Crystal	Space group	Theory	Remark	Result
tetragonal Au$_4$Al	#87	r2SCAN	-	unit-cell volume 169.5 Å³; number of atoms in the cell 10
tetragonal ZnBe$_3$O$_4$	#121	r2SCAN	-	unit-cell volume 127.4 Å³; number of formula units Z 2; volume per atom 7.960 Å³
monoclinic ordered MnS$_{0.8}$Se$_{0.2}$	#8	SevenNet-0 (machine-learned potential)	not the ground state	unit-cell volume (20 atoms) 465.6 Å³; volume per atom 23.28 Å³
ZnCd3SSe2Te	Cm	PET-OMat-S (machine-learned potential)	-	unit-cell volume (16 atoms) 458.7 Å³
tetragonal MgPd$_3$	#139	r2SCAN	-	unit-cell volume 121.9 Å³; number of formula units Z 2
MgZrZn	P4/nmm	r2SCAN+SOC	-	unit-cell volume 117.0 Å³; number of formula units Z 2; volume per atom 19.51 Å³
orthorhombic Tl$_2$HgBr$_4$	#55	r2SCAN+rVV10	-	unit-cell volume 460.6 Å³; number of formula units Z 2
Rb3Ca2F7	I4/mmm	r2SCAN+rVV10	-	unit-cell volume (24 atoms) 442.1 Å³
orthorhombic ordered Sn$_{0.5}$Si$_{0.5}$O$_2$	#51	r2SCAN	-	unit-cell volume 265.1 Å³; number of atoms in the cell 12
cubic Ra$_2$Pa$_2$O$_7$	#227	r2SCAN	-	unit-cell volume 1619 Å³; number of formula units Z 8
hexagonal Ti$_4$ZnInN$_2$	#187	SOGGA	-	unit-cell volume (8 atoms) 106.4 Å³
K3Au3Sb2	R-3m	PBE	-	unit-cell volume (hexagonal axes) 763.4 Å³; number of atoms in the cell 24; volume per atom 31.81 Å³
gamma-TiCu	#129	r2SCAN	-	unit-cell volume (Z = 2) 56.40 Å³
monoclinic TaTe$_2$	#12	r2SCAN+D4	-	unit-cell volume 1466 Å³; number of atoms in the cell 54
rhombohedral Al$_2$W$_5$	#166	HSE06	-	unit-cell volume (hexagonal axes) 327.4 Å³; number of atoms in the cell 21; volume per atom 15.59 Å³
tetragonal Sr$_2$AlO$_3$F	#129	r2SCAN	-	unit-cell volume 183.3 Å³; number of formula units Z 2
WVO4	I41md	r2SCAN	-	unit-cell volume (24 atoms) 249.5 Å³; volume per atom 10.39 Å³
monoclinic Ag$_2$CdSiS$_3$Se	#8	MACE-MPA-0+D3(BJ) (machine-learned potential)	-	unit-cell volume (16 atoms) 364.3 Å³; volume per atom 22.77 Å³
cubic AgPtCu$_4$	#216	PBEsol	-	unit-cell volume (Z = 4) 307.1 Å³
orthorhombic KLi$_2$Bi	#59	r2SCAN+rVV10	-	unit-cell volume (Z = 2) 227.7 Å³
hexagonal FeCo$_2$	#187	PBEsol	doubtful: the run may have ended in a false, metastable or unconverged electronic or spin state	unit-cell volume 62.06 Å³; number of formula units Z 2
monoclinic InGa$_2$Al$_3$Sb$_6$	#8	PET-OMAD-S (machine-learned potential)	-	unit-cell volume 714.5 Å³; number of atoms in the cell 24
Ga2PSb	P3m1	LDA	-	unit-cell volume 95.31 Å³; number of formula units Z 1
trigonal ordered Mg$_2$Sn$_{0.5}$Si$_{0.5}$O$_4$	#156	HSE06	-	unit-cell volume (14 atoms) 157.8 Å³